With r2SCAN shifted to the HSE06 gap, we obtain for Mg3(BO3)2 (R-3c) an onset of direct absorption at 1 per μm of 6.90 eV, a computed onset above band gap of 0.95 eV, an onset of direct absorption at 10 per μm of 7.47 eV, a direct absorption at 589 nm of 0.00 per μm and an efficiency of an ideal solar cell 0.5 μm thick by direct absorption of 0.0 %.
Calculations on monoclinic ordered Ba0.5Ca0.5P2O6 (P2_1/c, #14) with r2SCAN shifted to the HSE06 gap yield an onset of direct absorption at 1 per μm of 8.24 eV, a computed onset above band gap of 0.67 eV, an onset of direct absorption at 10 per μm of 9.09 eV, a direct absorption at 589 nm of 0.00 per μm and an efficiency of an ideal solar cell 0.5 μm thick by direct absorption of 0.0 %.
Calculations on rhombohedral ordered NaIn0.5Ga0.5F3 (R3, #146) with r2SCAN shifted to the HSE06 gap yield an onset of direct absorption at 1 per μm of 4.72 eV, a computed onset above band gap of 0.31 eV, an onset of direct absorption at 10 per μm of 4.93 eV, a direct absorption at 589 nm of 0.00 per μm and an efficiency of an ideal solar cell 0.5 μm thick by direct absorption of 0.0 %.
With r2SCAN+U shifted to the HSE06 gap, we obtain for triclinic MnNb3(PO4)6 (P1, #1) an onset of direct absorption at 1 per μm of 3.09 eV, a computed onset above band gap of 0.10 eV, an onset of direct absorption at 10 per μm of 5.21 eV, a direct absorption at 589 nm of 0.00 per μm and an efficiency of an ideal solar cell 0.5 μm thick by direct absorption of 0.7 %.